Computed values

[DFT (r2SCAN)] ZnRh5Mn4 (P4/mmm): energy above hull (E_hull) = 3 meV per atom, cohesive energy = 4.59 eV/atom, DOS(EF) = 0.71 per eV per atom, unenhanced Sommerfeld coefficient γ = 16.8 mJ/(mol K²), D_calc = 9.67 g/cc
[DFT (r2SCAN)] Ni4EuB (P6/mmm): cohesive energy = 4.79 eV/atom, DOS(EF) = 0.97 per eV per atom, unenhanced Sommerfeld coefficient γ = 13.74 mJ/(mol K²), D_calc = 8.79 g/cc
[DFT (r2SCAN)] SnAuPdLa (P63mc): energy above hull (E_hull) = 65 meV per atom, cohesive energy = 4.48 eV/atom, DOS(EF) = 0.80 per eV per atom, unenhanced Sommerfeld coefficient γ = 7.56 mJ/(mol K²), D_calc = 10.11 g/cc, SOC-corrected formation energy = -0.809 eV/atom
[PBEsol+DMFT] MoTaSi2As2 (P4mm): linear specific heat coefficient γ = 5.718 mJ/(mol K²)